DFT (r2SCAN) run on YIrSn3 (I4mm) finished: imaginary part of the interband dielectric function at 0.5 eV = 27, imaginary part of the interband dielectric function at 0.75 eV = 38, imaginary part of the interband dielectric function at 1 eV = 32, imaginary part of the interband dielectric function at 1.25 eV = 27, imaginary part of the interband dielectric function at 1.5 eV = 42, imaginary part of the interband dielectric function at 2 eV = 25
DFT (r2SCAN) run on LaNiO₄ (P1̄, no. 2) finished: modulus of rigidity (G) = 39 GPa, Young's modulus = 103 GPa
DFT (r2SCAN) run on RhSc₆Zn₂ (Immm, no. 71) finished: reflectance dip wavelength = 420 nm, reflectivity at the dip wavelength = 40 %
r²SCAN+rVV10 run on calcium phosphide (Ca₃P₂) (P3̄m1, no. 164) finished: theoretical band gap = 1.54 eV
DFT (r2SCAN) run on CoFeIr₂Mg₂Ta₂ (P4̄m2, no. 115) finished: CIELAB lightness L* = 75, a* = 0.00, yellowness (b*) = -2, CIELAB chroma C* = 2
r²SCAN with spin–orbit coupling run on F₆PbSnTl₂ (P1, no. 1) finished: valence-band spin splitting = 4 meV, spin-splitting parameter α of the valence band = 0.08 eV Å, spin-splitting energy ΔE (CB) = 74 meV, coefficient α of the linear-in-k spin splitting in the conduction band = 0.58 eV Å
DFT (r2SCAN) run on AlCo₂Zn (P4/mmm, no. 123) finished: avg. spin mag. moment per Co (own + induced) = 0.89 μB
SCAN run on KBiF4 (P4/mmm) finished: atomic volume = 16.2 Å³ per atom
MN12-SX run on CuP₂Zr (P4/nmm, no. 129) finished: density of states N(E) averaged over approximately EF ± 0.2 eV = 0.264 states/eV per atom
DFT (r2SCAN) run on Zn2Ti3O8 (P4332) finished: conduction-band density-of-states effective mass = 0.94 m_0, conduction band effective density of states Nc at 300 K = 2.3e+19 per cm³, energy of the next conduction band above the lowest one = 0.42 eV, effective mass (holes) = 3.5 m_0, density-of-states mass md* for holes = 7.6 m_0, effective density of states for holes at T = 300 K = 5.3e+20 per cm³
SCAN run on rutile vanadium dioxide (P4₂/mnm, no. 136) finished: magnetization M = 0.00 μB/atom
r²SCAN+rVV10 run on SrScO2 (P21/m) finished: atomic volume = 19.8 Å³ per atom
r²SCAN with HSE06 band edges run on HP-clinoenstatite magnesium metasilicate, point defect Si_Mg, site multiplicity 4, Wyckoff letter e, coordinates 0 0.1 0.25 (remark: further charges may be stable) finished: luminescence band width at 300 K for capture of a hole by the defect with charge 0 = 0.89 eV
DFT (r2SCAN) run on P₄RuSi₄ (P1, no. 1), for T = 600 K finished: phononic part of the thermal conductivity for heat flow along the crystallographic a axis = 19 W/mK, b-direction phonon thermal conductivity kph = 19 W/mK, lattice thermal conductivity along the c axis = 18 W/mK
r²SCAN+U run on FeLi₄O₆Zr (C2, no. 5) finished: magnetization M = 0.00 μB/atom
DFT (r2SCAN) run on EuHg₃ (P6₃/mmc, no. 194) finished: largest local spin moment inside an integration sphere = 6.89 μB
DFT (r2SCAN) run on BaMg₃N₄Ti (Cm, no. 8), for T = 600 K finished: force from third-order IFCs as % of that from second-order IFCs at classical thermal displacements = 21, percentage contribution of four-phonon processes to the scattering of heat-carrying phonons = 9, wave-like tunneling share of κL in percent = 10
DFT (r2SCAN) run on suolunite (Ca2Si2O5(OH)2·H2O) (Fdd2), at 300 K finished: median group velocity of heat-carrying phonons = 3.3 km/s
r²SCAN+rVV10 run on GaAs(110)/AgInS₂(110) junction (remark: not checked against measurements) finished: ΔEv (GaAs relative to AgInS₂) = 0.64 eV, ΔEc (GaAs relative to AgInS₂) = 0.78 eV
PET-OMat-S (machine-learned potential) run on C₅NbSi₃W (P3m1, no. 156) finished: E_form = 0.13 eV per atom
DFT (r2SCAN) run on Cu₂MgZr (P6₃/mmc, no. 194) finished: K0 = 107 GPa
r²SCAN with spin–orbit coupling run on HfTe5 (Cmcm) (remark: The undoped crystal's own electrons and holes change the coefficient by 10 μV/K or more up to 10¹⁹ per cm³ at 300 K, up to 10²⁰ at 600 K and up to 10²⁰ at 900 K, and the second set's often at heavier doping and lower temperature too. Those values, of which some even have their sign reversed, hang on the gap, and on giving electrons and holes the same relaxation time. r2SCAN can close a real gap. HSE06 gives these bands a gap of 0.06 eV) finished: 300 K thermoelectric power (TEP) without doping = -72 uV/K, 600 K thermoelectric power (TEP) without doping = -76 uV/K, 900 K thermoelectric power (TEP) without doping = -60 uV/K
r²SCAN with spin–orbit coupling run on AlCu₂MnSe₄ (I4̄2m, no. 121) finished: Cu orbital magnetic moment (spin quantization axis along c) = 0.009 μB, m_orb(Cu) for M ∥ a = 0.013 μB
r²SCAN+rVV10 run on AsInSe (Pnma, no. 62) finished: ρ_calc = 5.56 g/cm^3, E_hull (compound itself excluded from the hull) = 41 meV atom⁻¹, atomization energy per atom = 3.22 eV per atom